yttrium iron carbide YFe$_{2}$C$_{6}$ in P$\bar{3}$1m, no. 162
functional: SCAN+rVV10
remark: doubtful: the cell's symmetry or starting geometry may have kept it from a lower structure
volume of the conventional unit cell (Z = 1): 110.4 Å³
volume per atom: 12.27 Å³

MgPb4Se5 in R3m
functional: B3LYP+SOC
unit-cell volume (hexagonal axes, Z = 3): 1144 Å³
volume per atom: 38.14 Å³

yttrium iridium germanide Y$_{2}$Ir$_{3}$Ge$_{5}$ in Ibam, no. 72
functional: r2SCAN
unit cell volume: 717.6 Å³
number of atoms in the cell: 40

tin chloride SnCl$_{2}$ in P6$_{3}$mc, no. 186
functional: rVV10
volume of the unit cell (Z = 2): 178.2 Å³
volume per atom: 29.69 Å³

Al$_{4}$GeC$_{2}$ in R$\bar{3}$m, no. 166
functional: r2SCAN
unit cell volume (hexagonal axes): 644.7 Å³
number of formula units Z: 6

cesium rubidium sodium arsenide Cs$_{3}$RbNa$_{2}$As$_{2}$ in P3m1, no. 156
functional: r²SCAN+rVV10
volume of the unit cell: 304.6 Å³
number of formula units Z: 1
volume per atom: 38.07 Å³

magnesium cadmium mercury sulfide MgCd$_{2}$HgS$_{4}$ in I$\bar{4}$2m, no. 121
functional: PBEsol
cell volume: 388.4 Å³
number of formula units Z: 2
volume per atom: 24.27 Å³

Ga$_{2}$Al$_{2}$As$_{3}$Sb in R3m, no. 160
functional: LDA
unit cell volume (hexagonal axes): 567.8 Å³
number of formula units Z: 3

BaAu2Zn3 in C2/m
functional: r2SCAN
cell volume V (24 atoms): 522.0 Å³

Th2Ir2In in P4/mbm
functional: r2SCAN
cell volume V (Z = 2): 231.2 Å³

wolframite InTaO$_{4}$
functional: PET-OMat-S+D3(BJ) (machine-learned potential)
cell volume (Z = 2): 147.8 Å³

ordered W$_{0.875}$Mo$_{0.125}$ in Pm$\bar{3}$, no. 200
functional: PBEsol
unit cell volume (8 atoms): 127.1 Å³

Cu3Ru in Pm-3m
functional: PBEsol
cell volume V: 48.05 Å³
number of atoms in the cell: 4
volume per atom: 12.01 Å³

Nb-Ta-Mo compound Nb$_{3}$Ta$_{2}$Mo$_{2}$ in R$\bar{3}$m, no. 166
functional: r²SCAN+SOC
cell volume V (hexagonal axes): 361.4 Å³
number of formula units Z: 3
volume per atom: 17.21 Å³

Tl-1201 (Ba$_{2}$CuTlO$_{5}$)
functional: MACE-MPA-0 (machine-learned potential)
unit cell volume: 145.0 Å³
number of formula units Z: 1
volume per atom: 16.11 Å³

Ba-Pt-Hg-Ga compound BaPtHgGa$_{2}$ in I$\bar{4}$m2, no. 119
functional: PBEsol
unit cell volume (10 atoms): 226.4 Å³

Fe-Rh-Zn-Pb compound FeRh$_{4}$ZnPb$_{2}$ in P4/mmm, no. 123
functional: rVV10
cell volume (8 atoms): 132.7 Å³

V-Ir compound V$_{4}$Ir in I4/m, no. 87
functional: r2SCAN
unit cell volume: 132.2 Å³
number of atoms in the cell: 10
volume per atom: 13.22 Å³

TiMoH in Amm2
functional: PBEsol
unit cell volume: 68.10 Å³
number of formula units Z: 2

copper nickel vanadium oxide CuNiV$_{2}$O$_{7}$ in C2, no. 5
functional: PBE+U
unit cell volume (44 atoms): 614.2 Å³

ordered As$_{2}$Se$_{0.5}$S$_{0.5}$ in Pc, no. 7
functional: rev-vdW-DF2
unit-cell volume (12 atoms): 264.3 Å³
volume per atom: 22.03 Å³

zinc titanium oxide Zn$_{2}$TiO$_{4}$ in Imma, no. 74
functional: HSE06
volume of the conventional unit cell: 303.3 Å³
number of formula units Z: 4

CsRuCl6 in R-3
functional: r²SCAN+rVV10
unit cell volume (hexagonal axes, 24 atoms): 646.3 Å³
volume per atom: 26.93 Å³

Heusler LiPd$_{2}$Ge in Fm$\bar{3}$m, no. 225
functional: r2SCAN
cell volume V: 219.9 Å³
number of formula units Z: 4

yttrium scandium aluminum nitride Y$_{2}$ScAlN$_{4}$ in P2/m, no. 10
functional: PBE
unit cell volume (8 atoms): 99.79 Å³
volume per atom: 12.47 Å³

niobium oxide Nb$_{2}$O$_{5}$ in Pmma, no. 51
functional: PBEsol
conventional cell volume: 173.2 Å³
number of atoms in the cell: 14

cadmium antimonide CdSb in P4/mmm, no. 123
functional: r2SCAN
volume of the unit cell: 111.5 Å³
number of atoms in the cell: 4

lanthanum aluminum germanide La$_{2}$AlGe$_{3}$ in Pmm2, no. 25
functional: r2SCAN
cell volume V: 143.3 Å³
number of atoms in the cell: 6

Ti3Co2 in P4/mmm
functional: PET-OMat-S (machine-learned potential)
volume of the unit cell: 139.5 Å³
number of formula units Z: 2
volume per atom: 13.95 Å³

B2 IrAl
functional: r2SCAN
cell volume (Z = 1): 26.84 Å³

Ta3Mo in Fm-3m
functional: LAK
unit-cell volume: 290.7 Å³
number of formula units Z: 4

cesium bismuth fluoride Cs$_{2}$BiF$_{6}$ in P$\bar{3}$m1, no. 164
functional: r2SCAN
conventional cell volume: 183.9 Å³
number of atoms in the cell: 9